Simulation summary

Task: estimate the r²SCAN+rVV10 result for CaB$_2$O$_4$ [Pbcn].
Answer: conventional cell volume (Z = 4) 302.7 Å³

Task: estimate the DFT (r2SCAN) result for Rb$_2$MgPo$_2$ [Ibam].
Answer: conventional cell volume (20 atoms) 880.3 Å³ and volume per atom 44.01 Å³

Q: What does DFT (r2SCAN) give for Cu5As [Cmme]?
A: The conventional cell volume is 296.2 Å³ and the number of atoms in the cell is 24.

Q: What does PET-MAD-S 1.6+D3(BJ) (machine-learned potential) give for Sn2PtS5Se [Cm]?
A: The conventional cell volume is 395.0 Å³ and the number of formula units Z is 2.

Task: estimate the DFT (r2SCAN) result for MgIn$_2$ [I4/mmm].
Answer: conventional cell volume 143.2 Å³ and number of formula units Z 2

Task: estimate the DFT (r2SCAN) result for CrAg$_3$Se$_4$ [P$\bar{4}$3m].
Answer: conventional cell volume (Z = 1) 239.2 Å³

Task: estimate the DFT (r2SCAN) result for Mg$_6$MnGa$_2$ [Cm].
Answer: conventional cell volume 707.0 Å³ and number of atoms in the cell 36

Task: estimate the DFT (r2SCAN) result for InCrO$_3$ [R$\bar{3}$].
Answer: conventional cell volume (hexagonal axes, 30 atoms) 335.4 Å³ and volume per atom 11.18 Å³

Task: estimate the HSEsol result for CsKNaSb [F$\bar{4}$3m].
Answer: conventional cell volume 560.3 Å³, number of atoms in the cell 16 and volume per atom 35.02 Å³

Task: estimate the rev-vdW-DF2 result for BiSbSSe$_2$ [Cm].
Answer: conventional cell volume (20 atoms) 543.6 Å³

Q: What does r²SCAN+U give for LiMn2P3O10 [P21/m]?
A: The conventional cell volume is 366.7 Å³ and the number of atoms in the cell is 32.

Task: estimate the DFT-PBE result for HfZr$_3$Si$_2$Ge$_2$ [Pm].
Answer: conventional cell volume 145.7 Å³ and number of formula units Z 1